## orthorhombic MgTeO₃ (Pnma, No. 62)
r²SCAN+U results
ΔE_f: -1.9 eV atom⁻¹

## monoclinic CsRbBi₂S₄ (C2, No. 5), applied [100]–[010] shear of +3.6%
GGA-PBEsol results
remark: without LO-TO splitting
maximum zone-center phonon frequency (no LO-TO splitting): 297 cm-1

## tetragonal AgCdF₄ (I4/mcm, No. 140)
HSE results
theoretical E_gap: 3.1 eV

## cubic ZnS(110) covered by NbAu₂(10-10)
r²SCAN+rVV10 results
shortest nearest-neighbor distance across the interface: 2.41 Å
interfacial dipole: -0.617 eV

## orthorhombic Sc₄CoAs (Pnma, No. 62)
r²SCAN results
⟨q_Bader⟩(Sc): 1.30 e
⟨q_Bader⟩(Co): -3.07 e
⟨q_Bader⟩(As): -2.14 e

## monoclinic Sr₃ScAl₂O₈ (C2/c, No. 15)
r²SCAN results
distance to the convex hull: 60 meV per atom
atomization energy per atom: 5.99 eV atom⁻¹
mass per unit volume: 4.22 g/cm³

## monoclinic EuSnF₇ (P2₁, No. 4)
r²SCAN and HSE06 results
static dielectric constant: 7

## monoclinic WO(P₂O₇) (C2/m, No. 12), p-type transport
r²SCAN + SOC results
remark: The holes are so heavy that they may hop rather than move in bands, which the calculation assumes
largest ratio of power factor to scattering time at 300 K: 6.9 ×10¹⁰ W/(m K² s)
largest ratio of power factor to scattering time at 600 K: 7.2 ×10¹⁰ W/(m K² s)
largest ratio of power factor to scattering time at 900 K: 6.7 ×10¹⁰ W/(m K² s)

## orthorhombic CaLaPd₂ (Pmc2₁, No. 26)
r²SCAN results
ΔE_f: -0.8 eV atom⁻¹

## Ca2Pd3AuSi4 (P-4m2), Cd substituting for Au, 1 in 4
r²SCAN+SOC results
energy of substitution: 0.9 eV

## Pd9Ag2Sb (P4/mmm), 121Sb Mössbauer spectrum
r²SCAN results
Sb isomer shift relative to InSb: 0.81 mm/s
Sb quadrupole interaction eQV_zz: 1.74 mm/s
principal EFG component V_zz at the Sb site: -3.97 ×10²¹ V/m²
antimony electric field gradient (EFG) asymmetry parameter: 0.00

## tetragonal Ca₂CuAgMnO₂S₂ (I-4m2, No. 119)
HSE results
theoretical E_gap: 0.0 eV